Computed values

r²SCAN run on Zr2Co2In (P4/mbm, No. 127) finished: unit cell volume = 174.4 Å³, number of atoms in the cell = 10
r²SCAN run on ZrPN3 (C2/c, No. 15) finished: unit cell volume = 441.6 Å³, number of formula units Z = 8
HSE06+D3 run on SeS (P1) finished: unit cell volume = 173.7 Å³, number of atoms in the cell = 6, volume per atom = 28.96 Å³
GGA-PBEsol run on Ti3In (Cmcm, No. 63) finished: unit cell volume = 278.7 Å³, number of atoms in the cell = 16
PET-MAD-S 1.6 (machine-learned potential) run on hexagonal PtPb finished: unit cell volume (4 atoms) = 90.01 Å³
SevenNet-0 (machine-learned potential) run on SnGe3O4 (R-3m) (remark: doubtful: it relaxed to a cell whose proportions differ from the given one's by over 8%) finished: unit cell volume (hexagonal axes, 24 atoms) = 398.3 Å³
r²SCAN run on fcc tungsten finished: unit cell volume = 65.03 Å³, number of atoms in the cell = 4, volume per atom = 16.26 Å³
r²SCAN run on Na4NpTa3N8 (R-3m, No. 166) finished: unit cell volume (hexagonal axes, Z = 3) = 600.5 Å³, volume per atom = 12.51 Å³
WC run on TiTaC2 (P4/mmm, No. 123) finished: unit cell volume (Z = 1) = 42.11 Å³
r2SCAN+rVV10 run on HfPd4Au (F-43m, No. 216) finished: unit cell volume = 389.7 Å³, number of atoms in the cell = 24, volume per atom = 16.24 Å³
HSE06+D3(BJ) run on AlOBr (aluminum oxybromide) (Pmmn, No. 59) finished: unit cell volume = 95.73 Å³, number of atoms in the cell = 6
r²SCAN run on LaCrSe3 (Pnma) finished: unit cell volume = 456.2 Å³, number of formula units Z = 4
GGA-PBE run on zinc blende aluminum phosphide (F-43m, No. 216) finished: unit cell volume = 166.9 Å³, number of atoms in the cell = 8
BEEF-vdW run on HfZr3Cl8 (R3m, No. 160) finished: unit cell volume (hexagonal axes) = 817.9 Å³, number of formula units Z = 3, volume per atom = 22.72 Å³
GGA-PBEsol run on ScNbFe4 (F-43m, No. 216) finished: unit cell volume (24 atoms) = 312.7 Å³
GGA-PBEsol run on CuIn (P6/mmm) finished: unit cell volume = 108.4 Å³, number of atoms in the cell = 6